DFT results

According to r²SCAN+U+rVV10, AgNiBr4 [P2/m] has a unit-cell volume of 151.3 Å³ and a number of formula units Z of 1.
According to GGA-PBE, Pb3Sn3Ge6Si8 [Pm] has a unit-cell volume of 534.6 Å³ and a number of atoms in the cell of 20.
According to r²SCAN, GaCsBr3 [C2/m] has a unit-cell volume (Z = 4) of 794.3 Å³.
At the r²SCAN level, TiNbSe4 [Cmmm] shows a unit-cell volume of 277.7 Å³, a number of formula units Z of 2 and a volume per atom of 23.14 Å³.
At the HISS+SOC level, ZnMg2Ba3 [P4/mmm] shows a unit-cell volume of 238.4 Å³ and a number of atoms in the cell of 6.
According to PET-OMat-S (machine-learned potential), CaCl2-type SnO2 [Pnnm] has a unit-cell volume of 75.77 Å³, a number of formula units Z of 2 and a volume per atom of 12.63 Å³.
According to GGA-PBEsol, GeSiO4 [Pmn21] has a unit-cell volume of 103.5 Å³ and a number of formula units Z of 2.
At the r²SCAN level, SnPdMgLi [P4/nmm] shows a unit-cell volume of 137.3 Å³, a number of atoms in the cell of 8 and a volume per atom of 17.17 Å³.
At the r²SCAN level, Sn7Ga2Ba3 [P2/m] shows a unit-cell volume (12 atoms) of 367.1 Å³.
At the GGA-PBEsol level, MoTaN [R3m] shows a unit-cell volume (hexagonal axes, 9 atoms) of 112.2 Å³ and a volume per atom of 12.46 Å³.
At the GGA-PBEsol level, AlPtLu [Pnma] shows a unit-cell volume (12 atoms) of 221.0 Å³.
At the r²SCAN+U+rVV10 level, FeOHCl [Cmc21] shows a unit-cell volume (16 atoms) of 207.2 Å³ and a volume per atom of 12.95 Å³.
At the LDA level, sulfur [P3121] shows a unit-cell volume (3 atoms) of 62.81 Å³.
According to LDA, ZnNa2S2 [Ibam] has a unit-cell volume of 394.6 Å³, a number of formula units Z of 4 and a volume per atom of 19.73 Å³.
At the SOGGA level, Zn3Zr2Nb [P4/mmm] shows a unit-cell volume of 101.7 Å³, a number of formula units Z of 1 and a volume per atom of 16.95 Å³.
According to r²SCAN, Ir2BC3 [Fmm2] (remark: doubtful: the cell isn't fully relaxed) has a unit-cell volume of 430.0 Å³, a number of formula units Z of 8 and a volume per atom of 8.959 Å³.
At the SevenNet-0 (machine-learned potential) level, MnFeSn [P63/mmc] shows a unit-cell volume (Z = 2) of 91.42 Å³.
According to HSE, Ga2CdGeAs4 [I-42m] has a unit-cell volume of 385.7 Å³ and a number of atoms in the cell of 16.
At the GGA-PBE level, SnPdTm [P-62m] shows a unit-cell volume of 193.2 Å³ and a number of formula units Z of 3.
At the GGA-PBEsol level, Cd4BeS2Se3 [R3m] shows a unit-cell volume (hexagonal axes) of 735.9 Å³ and a number of formula units Z of 3.
According to vdW-DF-cx, Zn3Ru2Y [P6/mmm] has a unit-cell volume (Z = 1) of 97.10 Å³.
According to PET-OMAD-S (machine-learned potential), TaSi2CGe2 [P3m1] has a unit-cell volume of 97.94 Å³ and a number of formula units Z of 1.
According to r²SCAN, calcium zirconium borate [R-3] has a unit-cell volume (hexagonal axes) of 339.9 Å³ and a number of formula units Z of 3.
According to HSEsol, Al3ScCaO7 [P-1] has a unit-cell volume (Z = 2) of 316.1 Å³.